Simulation summary

[SCAN0] Cd2Zn5S6Se in No. 160: computed largest E_g near the Fermi energy = 2.740 eV, computed HOMO-LUMO energy gap ΔE_HL = 2.740 eV